Crystal; Symmetry; System; Theory; Formation energy from the elements [eV atom⁻¹]; observed
PH3S; P21/c; -; r2SCAN+D4; -0.09; -
graphite (C); P63/mmc; -; r2SCAN+rVV10; 0.00; C (diamond, Fd-3m): formation enthalpy = 1.895 kJ/mol, or 0.01964 eV/atom (298 K, relative to graphite)
Ca2RuH6; Fm-3m; -; DFT (r2SCAN); -0.72; -
CsThAu4; P6/mmm; -; r2SCAN+rVV10; -0.52; -
CoRuAl2; P4/mmm; 1 + 1 superlattice; DFT-LDA; -0.66; -
Rb2MgGeBr6; Pc; -; r2SCAN+rVV10; -1.50; -
YbAgSb2; P4/nmm; -; r2SCAN+rVV10; -0.62; -
Zr3Se4; Cmmm; -; DFT (r2SCAN); -1.49; -
Ra2MgCl6; Fm-3m; -; r2SCAN+rVV10; -2.72; -
CaIn2S4; P-3m1; -; hybrid DFT (HSE06); -1.13; -
Bi2MgO6; P42/mnm; -; DFT (r2SCAN); -1.39; -
Cs2Ag3I7; Pm; -; r2SCAN+rVV10; -0.72; -
Si2NCl7; P1; -; r2SCAN+D4; -1.17; -
HfNb2CN2; P-3m1; -; PW91; -1.17; -
K3Hg2Bi3; Cmcm; -; DFT-LDA; -0.37; -
ThAuPo; P4/nmm; -; DFT (r2SCAN); -0.87; -
BaZnSb8; P4/nmm; -; DFT (PBEsol); -0.21; -
OsSbS; P21/c; -; DFT (PBE); -0.24; -
TiWGe; R3m; -; DFT (PBE); 0.16; -
PtI2; Pnma; -; r2SCAN+D4; -0.13; PtI2 (phase not stated): formation enthalpy = -17 kJ/mol (298.15 K)
LiPt6B; R-3; -; DFT (r2SCAN); -0.27; -
Ti2V3N2H4; I4/mmm; -; DFT (PBE); -0.73; -
NbBO4; I41/amd; -; DFT (r2SCAN); -2.80; -
Li3Ga2; R-3m; -; DFT (PBEsol); -0.34; -